r2SCAN+U gives FeMoO3 (space group R3c) a volume of the unit cell (hexagonal axes) of 333.9 Å³, a number of formula units Z of 6 and a volume per atom of 11.13 Å³.

r2SCAN predicts that BiInAu4 (space group F-43m) has a volume of the unit cell of 502.3 Å³ and a number of formula units Z of 4.

r2SCAN predicts that MnPO4·H2O (space group C2/c) has a volume of the unit cell (36 atoms) of 355.7 Å³.

r2SCAN gives KSbP2S6 (space group P1) a volume of the unit cell (Z = 1) of 276.8 Å³ and a volume per atom of 27.68 Å³.